Crystal, Symmetry, Case, measured, Method, Remark, Result
monoclinic ScAgGa, "C2/m, No. 12", -, -, r²SCAN, -, electron occupation of the 3d subshell per scandium atom 1.8; EF-referenced center of mass of the occupied Sc 3d partial DOS -1.77 eV; electron occupation of the 4d subshell per silver atom 9.7; EF-referenced center of mass of the occupied Ag 4d partial DOS -5.40 eV; electron occupation of the 4s subshell per gallium atom 1.2; EF-referenced center of mass of the occupied Ga 4s partial DOS -6.77 eV
B11 TiAg, -, -, -, optB88-vdW, -, electronic density of states near the Fermi level (within about 0.4 eV) 0.612 states/eV per atom
ilmenite TiSnO3, -, F substitutional on O (F_O), -, r2SCAN+rVV10 with HSE06 band edges, further charges may be stable, no. of unpaired e⁻ (charge +1) 0.00; no. of unpaired e⁻ (charge 0) 1
trigonal GaAl2N3, "P3m1, No. 156", "-3% uniaxial strain along [0001], other dimensions held", -, MACE-MPA-0 (machine-learned potential), -, total energy per atom referenced to zero strain 12.96 meV/atom; stress along the uniaxial loading direction (positive for tension) -12.90 GPa
trigonal RbMnSbCl6, "P312, No. 149", -, -, HSE, -, computed Eg^dir 4.34 eV; computed band gap including spin-orbit coupling 4.02 eV
orthorhombic NiMnO2(OH), "Cmc21, No. 36", -, -, r2SCAN+U, -, max. atomic-sphere spin moment ms 3.30 Bohr magnetons; ΔE (lowest non-altermagnetic order minus lowest altermagnetic order) -14 meV per magnetic atom
TaPt2, Cmcm, -, -, r²SCAN, -, % change in a per 1% change in cell volume 0.30; axial strain εb (%) at a volume strain of 1% 0.32; per cent change in c-axis length for a unit-cell volume change of 1 per cent 0.38
orthorhombic ScCr6Ge6 (100) surface, "Amm2, No. 38", Ge termination above 3 Cr, -, r²SCAN, -, WF 4.90 eV
Ba4BiAsO, I4mm, -, -, r2SCAN+rVV10, -, vibrational free energy at 50 K 18 meV/atom; vibrational free energy at 100 K 9 meV/atom; vibrational free energy at 200 K -23 meV/atom; vibrational free energy at 298 K -66 meV/atom; vibrational free energy at 600 K -244 meV/atom; vibrational free energy at 1000 K -539 meV/atom
tetragonal CuScS2, "I-42d, No. 122", -, -, HSE, -, softest optical mode frequency at q = 0 (negative if unstable) 64.72 1/cm
NaIn2AlCl6, P-3m1, -, -, r2SCAN+rVV10, -, magnitude of the In quadrupole coupling constant 23.6 MHz; highest In NQR frequency 3.93 MHz; principal EFG component Vzz at the Al site -0.015 ×10²¹ V/m²; EFG asymmetry (Al) 0.00; magnitude of the Al quadrupole coupling constant 0.053 MHz; highest Al NQR frequency 0.016 MHz
B1 CaSe, -, Eu substitutional on Ca (Eu_Ca), -, r2SCAN+rVV10 with HSE06 band edges, -, no-phonon line energy for electron trapping by the defect in charge state +1 2.08 eV; relaxation energy for electron capture in charge state +1 0.27 eV; average vibrational quantum for electron capture by a centre of charge +1 25 meV; lower bound on the Huang–Rhys factor S for electron capture in charge state +1 10.8; classical barrier for electron capture by multiphonon emission at a center of charge +1 3.00 eV; vertical emission energy for radiative electron capture by the +1 state 1.81 eV
KB2SbO6, R-3, -, -, HSE, -, computed energy gap 5.45 eV
tetragonal B2AsSb, "P-4m2, No. 115", +3% shear strain between [100] and [001], -, evGW0@PBEsol, -, computed direct band gap 1.361 eV
monoclinic Zr2TeSeS2, "Pm, No. 6", 1 + 1 superlattice, -, vdW-DF3-opt1, -, average volume per atom 25.0 Å³/atom
monoclinic KB18N18(N3), "Pm, No. 6", -, -, r2SCAN+rVV10, -, bulk modulus B0 115 GPa
hexagonal Sr3Ta6Si4O26, "P-62m, No. 189", "Si vacancy defect (Vac_Si), in the growth that favours it most", -, r2SCAN with HSE06 band edges, -, ΔEf(q = +3) with the Fermi energy at the VBM 0.92 eV; ΔEf(q = +2) with the Fermi energy at the VBM 2.49 eV; ΔEf(q = +1) with the Fermi energy at the VBM 4.29 eV; ΔEf(q = 0) with the Fermi energy at the VBM 6.08 eV; ΔEf(q = -1) with the Fermi energy at the VBM 8.39 eV
triclinic Sr3Al3N5 (10-1) surface, "P-1, No. 2", -, -, "DD-RSH-CAM, as a correction to r2SCAN+rVV10", about 0.7 eV more on a face of like energy, surface DD-RSH-CAM ionization potential 3.08 eV; surface EA (DD-RSH-CAM) -0.89 eV
monoclinic CdSnCl4, "P2/m, No. 10", -, -, r2SCAN+rVV10, -, distance to the convex hull 63 meV/atom; cohesive energy of the solid 2.93 eV/atom; crystal density 3.81 g/cm³; formation energy with SOC -1.254 eV/atom
monoclinic Pu(HF2)F3, "C2/c, No. 15", -, -, r2SCAN+rVV10, -, electron effective mass mn* (density of states) 38 mₑ; conduction band effective density of states Nc at 300 K 5.9e+21 cm^-3; splitting between the lowest CB and the next like-spin CB 0.33 eV; effective mass of a hole (m*h) 29 mₑ; valence-band density-of-states effective mass 18 mₑ; effective density of states in the valence band at 300 K 1.9e+21 cm^-3
tetragonal Y2Rh4InGe3, "P-4m2, No. 115", -, -, r²SCAN, -, shear modulus μ 32.1 GPa; Young's modulus (Y) 89.6 GPa; Poisson's ratio (μ) 0.40; crystal density 8.40 g/cm³; bulk modulus 144 GPa; elastic anisotropy index Aᵁ 1.2
Cs2VCl3F, Immm, -, -, r2SCAN+U+rVV10, -, distance to the convex hull 62 meV/atom; crystal density 3.84 g/cm³
CaZrF6, Cmme, -, -, r²SCAN, -, softest optical mode frequency at q = 0 (negative if unstable) -37.16 1/cm; direction-averaged optical dielectric constant 2.421; orientationally averaged refractive index in the long-wavelength limit 1.556
"I-42d AgInS2(101) on Fm-3m PbTe(110), fit 2", -, -, -, r2SCAN+rVV10, -, W_sep 0.651 J/m²; smallest cross-interface atomic separation 2.81 angstrom; interface dipole Δ 1.22 eV
P21/c MoO2(100) on Fd-3m ZnAl2O4(111), -, -, -, r2SCAN+rVV10, -, smallest cross-interface atomic separation 1.76 angstrom
cubic KClO4, "F-43m, No. 216", -, "KClO4 (Pnma): formation enthalpy = -432.75 kJ/mol, or -0.74753 eV/atom (298 K)", r²SCAN, -, formation enthalpy -0.68 eV/atom
cubic ScSe(100)/trigonal Nd2O3(0001) interface, -, -, -, r2SCAN+rVV10, -, smallest cross-interface atomic separation 1.99 angstrom; interface dipole Δ 0.37 eV
monoclinic Sr2ZnMoO6, "P21/c, No. 14", -, -, r²SCAN, -, bulk modulus divided by modulus of rigidity 2.47; longitudinal wave velocity 6.30 km/s; sound velocity vT (shear mode) 3.23 km/s; average sound velocity 3.62 km/s; Debye temperature θD 465 K; minimum phonon thermal conductivity 1.3 W m⁻¹ K⁻¹
cubic Mg3PCl3, "Pm-3m, No. 221", -, -, r²SCAN, -, bulk modulus B0 59 GPa
tetragonal BeZnGe2As4, "I-4, No. 82", Li substitutional on Be (Li_Be), -, r2SCAN with HSE06 band edges, -, E(0/1-) - E_VBM 0.03 eV; E_CBM - E(0/1-) 1.28 eV
orthorhombic Ag14GaSn, "Amm2, No. 38", -, -, r2SCAN+D3(BJ)-ATM, -, electronic density of states near the Fermi level (within about 0.4 eV) 0.271 states/eV per atom
monoclinic PbIn2NpCl8, "P2/m, No. 10", -, -, HSE, -, computed energy gap 1.69 eV